Computed values

* Li6PS5I (space group Cc, monoclinic): r²SCAN average Li vibrational frequency ωav 299 cm-1, average P vibrational frequency ωav 412 cm-1, average S vibrational frequency ωav 233 cm-1, average I vibrational frequency ωav 62 cm-1
* Rh4AuIn5 (space group P4/mmm, tetragonal): r²SCAN single-crystal elastic constant C11 210 GPa, single-crystal elastic constant C12 110 GPa, single-crystal elastic constant C13 137 GPa, single-crystal elastic constant C33 167 GPa, single-crystal elastic constant C44 31.3 GPa, single-crystal elastic constant C66 64.4 GPa
* alpha-TeO2, O-site F (F_O): r2SCAN with HSE06 band edges zero-phonon energy for hole capture at a centre of charge -1 2.61 eV, relaxation energy E_rel (hole capture, initial charge -1) 0.89 eV, average phonon energy for hole capture in charge state -1 49 meV, lower bound on the electron–phonon coupling strength (Huang–Rhys S) for hole capture at defect charge -1 18.3, classical activation energy for non-radiative capture of a hole by the defect with charge -1 0.82 eV, PL band maximum ħω_max for radiative capture of a VBM hole in charge state -1 1.72 eV
* GaAl3N4 (space group Pmn21), interstitial Al, in the growth that favours it most: r2SCAN with HSE06 band edges (remark: further charges may be stable) E_form at the VBM (q = +3) -0.18 eV, E_form at the VBM (q = -2) 20.33 eV
* Al3N2P (space group Imm2, orthorhombic), (001) in-plane biaxial strain of +0.8%: HSE calculated direct gap Eg,dir 0.556 eV
* PtZnSn (space group F-43m): r²SCAN cell volume per atom 19.5 Å³/atom
* Mg (0001)/TiB (101): r2SCAN+rVV10 ideal work of separation (W_sep) 2.50 J/m2, metal–substrate work of adhesion Wa (not exceeding 2σ_metal) 1.33 J/m2, wetting angle θ 0 °, equilibrium interface separation deq 1.48 Å
* 4H-SiC (space group P63mc, hexagonal), As–C defect pair (As_Si–C_Si): HSE pair binding energy (> 0 is attractive) for (As_Si–C_Si) (q = +1) formed from As_Si (q = +1) + C_Si (q = 0) 0.11 eV
* Ta4ZnGaC2 (space group P-6m2, hexagonal): PET-OMAD-S (machine-learned potential) elastic stiffness constant C44 117.1 GPa, Voigt-Reuss-Hill Poisson ratio ν_VRH 0.268, vL (polycrystal) 4.894 km s⁻¹, vt (polycrystal) 2.755 km s⁻¹, θD from the mean sound velocity 378.9 K
* ZrNbTe3 (space group C2/m): r2SCAN+rVV10 electron occupation of the 5p subshell per tellurium atom 4.3, tellurium 5p band centre (filled states only, Fermi level at zero) -3.67 eV
* AgMnCr4S8 (space group F-43m): r²SCAN EFG Vzz (Ag) 0.00 ×10²¹ V/m², EFG Vzz (Mn) 0.00 ×10²¹ V/m², EFG Vzz (Cr) -1.03 ×10²¹ V/m², ηQ(Cr) 0.00, Cr quadrupolar coupling magnitude 3.74 MHz, position of the highest-frequency peak in the chromium NQR spectrum 1.87 MHz
* Mg3ZrSc2Pd6 (space group Immm, orthorhombic): GGA-PBEsol θD from the mean sound velocity 290.4 K
* Y2TeO6 (space group P212121): r²SCAN bulk elastic modulus 142 GPa
* Be2SSe (space group I-42d, tetragonal), external pressure of 4 GPa: PBEsol+D3(BJ)-ATM mean electronic dielectric constant ε∞ 5.835, directionally averaged long-wavelength refractive index 2.416, linear birefringence (e-ray index minus o-ray index) 0.001
* Sb2TeSe2 (space group R-3m, rhombohedral), holes: r2SCAN+SOC (remark: The undoped crystal's own electrons and holes change the coefficient by 10 μV/K or more up to 10¹⁹ per cm³ at 600 K and up to 10²⁰ at 900 K, and the second set's often at heavier doping and lower temperature too. Those values, of which some even have their sign reversed, hang on the gap, and on giving electrons and holes the same relaxation time. r2SCAN usually makes a gap too narrow. HSE06 gives these bands a gap of 0.50 eV) maximum power factor divided by relaxation time at 300 K 26 ×10¹⁰ W/(m K² s), maximum power factor divided by relaxation time at 600 K 51 ×10¹⁰ W/(m K² s), maximum power factor divided by relaxation time at 900 K 76 ×10¹⁰ W/(m K² s)
* MoTe2 (space group P-6m2, hexagonal), Te-site F (F_Te), 2h site at (1/3, 2/3, 0.08), under growth conditions most favorable to the defect: r2SCAN+rVV10 with HSE06 band edges E_form at the VBM (q = +1) 1.19 eV, E_form at the VBM (q = 0) 1.91 eV, E_form at the VBM (q = -1) 3.22 eV
* quartz (SiO2) (space group P3221, trigonal), C–Hf defect pair (C_Si–Hf_Si): HSE (remark: C_Si–Hf_Si can rearrange into a lower defect; shallow levels aren't counted) highest stable charge state 1 e
* Sr3BiO (space group Pm-3m, cubic): r2SCAN+rVV10 bulk elastic modulus 44 GPa
* Fm-3m Ir (110)/F-43m GaN (110) stack: r2SCAN+rVV10 with HSE06 band edges (remark: this method failed a lab check: a barrier's change between two metals on one substrate) Schottky barrier Φn 0.99 eV, Schottky barrier Φp 2.01 eV; vs experiment: Ir on GaN: Schottky barrier for electrons = 1.13 eV
* LaGeSbO6 (space group P312, trigonal): r²SCAN average Bader charge of La 2.32 e, average Bader charge of Ge 2.53 e, average Bader charge of Sb 3.06 e, average Bader charge of O -1.32 e
* P63/mmc Tl (10-10) on Pbcn Rh2O3 (010): r2SCAN+rVV10 shortest interatomic distance across the interface 2.42 Å, interface dipole potential step ΔV -2.26 eV
* Mg3V2O8 (space group R-3m, rhombohedral), vacancy on the Mg sublattice (v_Mg): r2SCAN with HSE06 band edges (remark: further charges may be stable) FWHM at 300 K of the luminescence from electron capture by a centre of charge -1 0.61 eV
* Ba2Sr2CaTi5O15 (space group Pm, monoclinic): r²SCAN electron occupation of the 5p subshell per barium atom 5.9, centre of gravity of the occupied Ba 5p states with respect to the top of the valence band -10.25 eV, electron occupation of the 3d subshell per titanium atom 2.0, centre of gravity of the occupied Ti 3d states with respect to the top of the valence band -3.26 eV, electron occupation of the 2p subshell per oxygen atom 5.1, centre of gravity of the occupied O 2p states with respect to the top of the valence band -2.27 eV
* filled skutterudite CeFe4P12: r²SCAN bulk modulus divided by modulus of rigidity 1.16, longitudinal wave velocity 8.33 km s⁻¹, transverse elastic wave velocity vt 5.28 km s⁻¹, vm 5.80 km s⁻¹, Debye temperature θD 721 K, lower limit of lattice thermal conductivity 1.8 W/mK
* Cu8Ge2As (space group Immm, orthorhombic): r²SCAN EFG Vzz (Ge) 4.29 ×10²¹ V/m², ηQ(Ge) 0.15, Ge quadrupolar coupling magnitude 20.3 MHz, position of the highest-frequency peak in the germanium NQR spectrum 3.38 MHz, EFG Vzz (As) -8.35 ×10²¹ V/m², ηQ(As) 0.44
* trigonal yttrium oxyfluoride, Mn incorporated on the Y sublattice: HSE transition level ε(2+/+) measured from the VBM 1.35 eV, transition level ε(2+/+) measured down from the CBM 5.29 eV, transition level ε(+/0) measured from the VBM 1.65 eV, transition level ε(+/0) measured down from the CBM 4.99 eV, transition level ε(0/−) measured from the VBM 2.45 eV, transition level ε(0/−) measured down from the CBM 4.19 eV
* KBaPS4 (space group Pnma): r2SCAN and r2SCAN+rVV10 ωLO,max 590 cm-1
* MnAsS(010) surface (space group Pmn21, orthorhombic), outermost layer S, subsurface Mn: r²SCAN S surface-atom displacement along the outward normal, referenced to the slab center -0.63 Å
* CuInSiTe4 (space group I-4, tetragonal): r2SCAN and r2SCAN+rVV10 maximum Pockels coefficient r_max 6.28 pm/V, largest product of the cubed refractive index and the Pockels coefficient 192 pm/V, maximum electro-optic figure of merit n³r/ε (ε along the field) 16.3 pm/V
* BaCu2GeSe4 (space group I222, orthorhombic): r2SCAN+rVV10 hole mass along the b-axis 0.37 m₀, hole mass parallel to the c-axis 0.53 m₀, m*h,a 0.94 m₀
* Cd4TeSe3 (space group P-43m), Te on Cd's site, in the growth that favours it most: r2SCAN+rVV10 with HSE06 band edges E_form at the VBM (q = +2) 0.70 eV, E_form at the VBM (q = +1) 1.04 eV, E_form at the VBM (q = 0) 1.65 eV, E_form at the VBM (q = -1) 3.12 eV, E_form at the VBM (q = -2) 4.71 eV
* NaAg(CN)2 (space group C2/c, monoclinic): r²SCAN calculated direct gap Eg^dir 2.99 eV